Calculated properties

When L11 NiCu in R-3m, No. 166 is calculated with LAK, the cell volume (hexagonal axes, 6 atoms) is 69.68 Å³ and the volume per atom is 11.61 Å³.
When CaPd4As3 in P4/mmm, No. 123 is calculated with r2SCAN, the cell volume is 145.2 Å³ and the number of formula units Z is 1.
We ran r2SCAN+rVV10 on HfSn2F8 in C2/m, No. 12 and found that its cell volume is 366.1 Å³ and its number of formula units Z is 2.
When zinc-blende AlP in F-43m, No. 216 is calculated with PBE, the cell volume is 167.3 Å³, the number of atoms in the cell is 8 and the volume per atom is 20.91 Å³.